First-principles data

BeGeAs2 in P3m1 / PET-OMAD-S (machine-learned potential) / unit cell volume (Z = 1): 78.75 Å³
Cd$_{4}$Te$_{3}$O in P-43m / PBEsol / cell volume: 228.7 Å³ / number of atoms in the cell: 8
Al2Si2O7 in C2/c / r2SCAN / volume of the conventional unit cell: 462.9 Å³ / number of formula units Z: 4 / volume per atom: 10.52 Å³
HfNiAg in I4mm / r2SCAN / unit-cell volume (6 atoms): 96.96 Å³
AgFeF$_{4}$ in Cmcm / r2SCAN+U / unit cell volume: 330.0 Å³ / number of formula units Z: 4
Zr$_{2}$Fe in I4/mmm / MACE-MPA-0 (machine-learned potential) / unit cell volume (Z = 2): 109.9 Å³
In$_{4}$SnSe$_{8}$ in R3m / r2SCAN+rVV10 / unit-cell volume (hexagonal axes): 1051 Å³ / number of atoms in the cell: 39
Zr$_{2}$Pt$_{2}$Ga in C2/c / r2SCAN / unit cell volume: 359.2 Å³ / number of formula units Z: 4 / volume per atom: 17.96 Å³
V$_{3}$Fe$_{5}$Zn$_{2}$ in P4mm / r2SCAN / unit-cell volume: 251.8 Å³ / number of atoms in the cell: 20
fcc Ca in Fm-3m / PET-OMAD-S (machine-learned potential) / cell volume V: 162.0 Å³ / number of atoms in the cell: 4
Ge$_{3}$SnSi$_{2}$N$_{8}$ in Pm / PET-OMat-S+D3(BJ) (machine-learned potential) / unit cell volume (14 atoms): 173.3 Å³
YPdPtAu in Pmmm / r2SCAN / conventional cell volume: 71.20 Å³ / number of atoms in the cell: 4
TlPbBiS$_{3}$ in P2$_{1}$/m / r2SCAN+rVV10 / cell volume: 319.8 Å³ / number of atoms in the cell: 12
SnGe$_{9}$ in Imm2 / HSE06 / volume of the conventional unit cell: 481.3 Å³ / number of formula units Z: 2 / volume per atom: 24.06 Å³
KTlCdSnTe$_{4}$ in I222 / PBEsol / unit cell volume: 511.0 Å³ / number of atoms in the cell: 16
AgInZrTe$_{3}$ in P2$_{1}$/m / r2SCAN / unit-cell volume (Z = 2): 361.4 Å³
In4PN2Sb in Pm / PET-OMAD-S (machine-learned potential) / unit-cell volume (8 atoms): 170.1 Å³ / volume per atom: 21.27 Å³
GeSnO$_{4}$ in C2 / MACE-MPA-0 (machine-learned potential) / unit cell volume: 476.7 Å³ / number of formula units Z: 4
SrLaF$_{5}$ in C2/c / PBEsol / unit cell volume: 415.5 Å³ / number of formula units Z: 4
TiS$_{2}$ in Cm / r2SCAN+D3(BJ) / unit cell volume (6 atoms): 114.9 Å³ / volume per atom: 19.14 Å³
TaMo$_{3}$S$_{5}$Te$_{3}$ in P3m1 / r2SCAN+D3(BJ) / volume of the conventional unit cell: 250.0 Å³ / number of atoms in the cell: 12
In$_{3}$Ga$_{2}$AlAs$_{6}$ in C222 / PET-OMAD-S (machine-learned potential) / unit cell volume (24 atoms): 610.2 Å³ / volume per atom: 25.42 Å³
NaGe$_{2}$N$_{3}$ in Imm2 / r2SCAN / volume of the conventional unit cell: 146.5 Å³ / number of formula units Z: 2 / volume per atom: 12.21 Å³
VNiSi in Imma / SevenNet-l3i5 (machine-learned potential) / cell volume (Z = 4): 145.3 Å³